Task: estimate the DFT (r2SCAN) result for tetragonal Pa$_{2}$RbCs$_{2}$O$_{7}$ in I4/mmm.
Answer: energy of formation -2.94 eV per atom